crystal & symmetry & system & functional & remark & result \\
\hline
BeP$_2$ (001) & P2$_1$/c & 10.3 Å film & rSCAN & - & surface ionization energy 5.44 eV \\
SeOF$_2$ & Pca2$_1$ & - & r2SCAN0 & - & computed band gap 6.60 eV \\
fcc NpH$_2$ & - & - & rVV10 & not the ground state & volume 12.4 Å³/atom \\
VRuPd$_2$ & P4/mmm & - & AM05 & - & density of states within about 0.2 eV of the Fermi level 0.846 states/eV per atom; mean Fermi velocity 3.050 10⁵ m/s \\
pseudo-hollandite TlCr$_5$S$_8$ & - & - & r2SCAN & - & field gradient Vzz (Tl) -6.23 ×10²¹ V/m²; field gradient's asymmetry (Tl) 0.17 \\
tetragonal AgGaS$_2$ & - & hole carriers & PBEsol on HSE06 bands+SOC & The power factor isn't converged with the carriers' mesh of wavevectors & conductivity mass at 300 K (a) 1.3 m_e; conductivity mass at 300 K (c) 0.71 m_e \\
CdAlCl4 & P-1 & holes & r2SCAN+SOC & The holes are so heavy that they may hop rather than move in bands, which the calculation assumes & Seebeck coefficient at 300 K (doping 1e+18 per cm³) 748 μV/K; Seebeck coefficient at 300 K (doping 1e+19 per cm³) 550 μV/K; Seebeck coefficient at 300 K (doping 1e+20 per cm³) 352 μV/K; Seebeck coefficient at 300 K (doping 1e+21 per cm³) 155 μV/K \\
V$_4$CrRu$_5$ & P4/mmm & - & r2SCAN & - & magnetisation 0.096 T; spin polarisation at Fermi level 28 % \\